DFT results

compound; symmetry; case; theory; result
Ti2SnPtS8; P3m1; (0001)-plane biaxial strain: -2.4%; MN15; calculated band gap 2.36 eV
Lu(OH)2Cl; P2_1/m; p-type transport; HSE06 + spin-orbit coupling; "Seebeck coefficient at 900 K (doping 1e+18 per cm³) 768 μV/K; Seebeck coefficient at 900 K (doping 1e+19 per cm³) 570 μV/K; Seebeck coefficient at 900 K (doping 1e+20 per cm³) 374 μV/K; Seebeck coefficient at 900 K (doping 1e+21 per cm³) 194 μV/K"